Computed values

r²SCAN+rVV10 gives Ag2TcBr4F2 (space group P-1) a volume of the unit cell (9 atoms) of 195.4 Å³ and a volume per atom of 21.71 Å³.